First-principles data

* non-crystalline (HfO<sub>2</sub>)<sub>0.8</sub>(TiO<sub>2</sub>)<sub>0.2</sub>: r2SCAN+rVV10 (remark: a learned potential made the glass) c<sub>v</sub> (harmonic, 100 K) 0.126 kJ/(kg K), c<sub>v</sub> (harmonic, 150 K) 0.189 kJ/(kg K), c<sub>v</sub> (harmonic, 200 K) 0.240 kJ/(kg K), c<sub>v</sub> (harmonic, 250 K) 0.278 kJ/(kg K), c<sub>v</sub> (harmonic, 300 K) 0.305 kJ/(kg K), c<sub>v</sub> (harmonic, 400 K) 0.341 kJ/(kg K)
* Co<sub>5</sub>NiSe<sub>8</sub> in F-43m, #216: MACE-MPA-0 (machine-learned potential) frequency of the lowest Γ-point optical mode (negative values denote imaginary frequencies) 92.13 cm-1
* HfTiS2Se2 in C2/m: r2SCAN+rVV10 E<sub>f</sub> -1.6 eV per atom
* strontium orthogermanate in Ama2, #40: DFT-r2SCAN hole effective mass (harmonic mean over directions) 1.081 m_0